Within PET-OMAD-S (machine-learned potential), Ga2In4SbP5 [C2] is found to have a unit cell volume (Z = 4) of 1193 Å³.
Within LDA, ZrS2 [Fm-3m] is found to have a unit cell volume (Z = 4) of 232.2 Å³.